MACE-MPA-0 (machine-learned potential) predicts that thorutite (thorium titanate) has a unit cell volume (Z = 2) of 237.9 Å³.
r2SCAN predicts that Be7SiN6 (Pc) has a unit-cell volume of 202.2 Å³ and a number of formula units Z of 2.
r2SCAN gives BeAlAsTe (R3m) a unit cell volume (hexagonal axes) of 274.1 Å³ and a number of atoms in the cell of 12.
r2SCAN gives Sr7Ca5 (Cmmm) a cell volume (24 atoms) of 1206 Å³ and a volume per atom of 50.23 Å³.
PET-MAD-S 1.6 (machine-learned potential) gives YLuO3 (P-3m1) a unit cell volume (Z = 2) of 131.0 Å³.
PBEsol predicts that Ta4Al2CN (P-3m1) has a cell volume V of 110.9 Å³ and a number of atoms in the cell of 8.
r2SCAN gives KMnVS3 (Cmcm) a unit cell volume of 508.1 Å³, a number of formula units Z of 4 and a volume per atom of 21.17 Å³.
CHGNet 0.3.0 (machine-learned potential) gives Ni7PtSn8 (P-3m1) a conventional cell volume (Z = 1) of 286.9 Å³.
r²SCAN+rVV10 predicts that CaPbTi2O5S (Amm2) has a conventional cell volume (Z = 2) of 291.4 Å³.
SevenNet-0 (machine-learned potential) gives VTiO4 (Cmmm) a conventional cell volume of 126.2 Å³, a number of atoms in the cell of 12 and a volume per atom of 10.51 Å³.
r²SCAN+D3(BJ) predicts that TCNE (P2_1/c) has a cell volume of 296.5 Å³ and a number of atoms in the cell of 20.
r2SCAN predicts that Ba2Ga3Ge (P3m1) has a cell volume V (Z = 1) of 170.4 Å³.
r²SCAN+D3 gives Ti5Ge3 (P6_3/mcm) a cell volume V of 251.5 Å³ and a number of formula units Z of 2.
PET-OMat-S (machine-learned potential) gives AuSbTe2 (P3m1) a volume of the conventional unit cell of 147.4 Å³ and a number of formula units Z of 1.
revTPSS predicts that Sn3NbN (Pm-3m) has a unit-cell volume of 94.73 Å³ and a number of atoms in the cell of 5.
SevenNet-0+D3(BJ) (machine-learned potential) gives ordered KLaS0.5Se1.5 (P3m1) a unit cell volume (8 atoms) of 245.8 Å³.
PBEsol+U gives cubic PrO2 a cell volume V (Z = 4) of 160.9 Å³.
r2SCAN predicts that silver tetrabromomercurate(II) (P-42m) has a volume of the conventional unit cell of 225.3 Å³ and a number of atoms in the cell of 7.
PBEsol gives rutile tellurium(IV) oxide a conventional cell volume (Z = 2) of 86.32 Å³.
rev-vdW-DF2 predicts that PbSnTe2 (Amm2) has a volume of the conventional unit cell (Z = 2) of 263.1 Å³.
r2SCAN gives ordered Ba0.5Sr0.5Zr0.5Ti0.5N2 (P4mm) a cell volume (8 atoms) of 131.6 Å³ and a volume per atom of 16.45 Å³.
r2SCAN predicts that dinickel silicide (P-62m) has a volume of the unit cell of 96.48 Å³ and a number of formula units Z of 3.
PET-OMAD-S (machine-learned potential) gives Sc8AsP3S4 (R-3m) a unit cell volume (hexagonal axes) of 855.3 Å³ and a number of atoms in the cell of 48.
r2SCAN gives Ac2TlIn (Fm-3m) a volume of the unit cell of 559.2 Å³ and a number of formula units Z of 4.